Calculated properties

antimony (Sb) (No. 51) by r²SCAN+rVV10 => energy above hull 39 meV/atom, cohesive energy 2.76 eV/atom, states at Fermi level 0.33 per eV per atom, unenhanced Sommerfeld coefficient 0.78 mJ/(mol K²), density 6.78 g/cm³, formation energy with spin-orbit coupling 0.040 eV/atom; vs observed: Sb (R-3m): cohesive energy = 63.2 kcal/mol (enthalpy of atomization), Sommerfeld coefficient = 0.112 mJ/(mol K²) (low-temperature calorimetry); Sb (amorphous, IV explosive): formation enthalpy = 2.54 kcal/mol (298 K); Sb (phase not stated): density = 6.691 g/cm³ (298 K, compressed)
cubic lutetium pyrogermanate (Lu2Ge2O7) by r2SCAN => vibrational entropy (50 K) 15 J/(mol K), vibrational entropy (100 K) 50 J/(mol K), vibrational entropy (200 K) 129 J/(mol K), vibrational entropy (298 K) 200 J/(mol K), vibrational entropy (600 K) 362 J/(mol K), vibrational entropy (1000 K) 494 J/(mol K)
LaMoFe11 (No. 44) by r2SCAN => energy above hull 111 meV/atom, cohesive energy 4.57 eV/atom, states at Fermi level 0.65 per eV per atom, unenhanced Sommerfeld coefficient 20.0 mJ/(mol K²), density 7.82 g/cm³
Chevrel-phase lanthanum molybdenum sulfide (LaMo6S8) by r2SCAN => energy above hull 0.0 meV/atom, cohesive energy 5.21 eV/atom, states at Fermi level 0.46 per eV per atom, unenhanced Sommerfeld coefficient 16.2 mJ/(mol K²), density 5.71 g/cm³; vs observed: Sommerfeld coefficient = 37.9 mJ/(mol K²) (Chevrel phase)